Formula	Space group	Case	Method	Remark	Result
CdZn2AsI3	Pm	-	r2SCAN+rVV10	-	⟨V_Bader⟩(Cd) 23.1 Å^3; ⟨V_Bader⟩(Zn) 16.7 Å^3; ⟨V_Bader⟩(As) 31.3 Å^3; ⟨V_Bader⟩(I) 46.2 Å^3
MnPt2Ga	Fm-3m	-	HSE	without LO-TO splitting	highest phonon wavenumber at q = 0 (without LO–TO splitting) 223 cm⁻¹
TaMoCuPt	Pmmm	at the lattice parameters of TaMoIrPt	GGA-PBEsol	-	DOS near E_F (about ±0.2 eV) 0.856 states/eV per atom; Fermi velocity averaged over the Fermi surface 3.961 10⁵ m/s; direction-averaged ω_p 5.620 eV; direction-averaged ρλ 8.099 10⁻¹⁶ Ω m²
Ca2Bi2O7	Imma	-	r²SCAN	-	atomic volume 14.1 Å3/atom